{"compound": "W₄TiHf", "space_group": "#216", "method": "r²SCAN", "real dielectric function ε_1(633 nm)": 8.5, "imaginary permittivity ε″ at 633 nm": 35}
{"compound": "Sc₆SbS₄", "space_group": "#63", "method": "r²SCAN", "number of 3p electrons per sulfur atom in filled states": 4.7, "occupied S 3p band centre relative to E_F [eV]": -5.67}
{"compound": "BiPd₆Sb₂", "space_group": "#189", "method": "r²SCAN", "imaginary dielectric function ε_2 (interband only) at 0.5 eV": 50, "imaginary dielectric function ε_2 (interband only) at 0.75 eV": 33, "imaginary dielectric function ε_2 (interband only) at 1 eV": 22, "imaginary dielectric function ε_2 (interband only) at 1.25 eV": 20, "imaginary dielectric function ε_2 (interband only) at 1.5 eV": 20, "imaginary dielectric function ε_2 (interband only) at 2 eV": 16}
{"compound": "In₇Ag₄Ba₃", "space_group": "#12", "method": "r²SCAN", "mean atomic volume [Å3/atom]": 27.3}